crystal, symmetry, method, energy above hull [meV/atom], cohesive energy [eV/atom], states at Fermi level [per eV per atom], unenhanced Sommerfeld coefficient [mJ/(mol K²)], density [g/cm³]
MgCu5Ga2 intermetallic, P4/mmm, DFT-r2SCAN, 59, 3.46, 0.24, 4.48, 7.70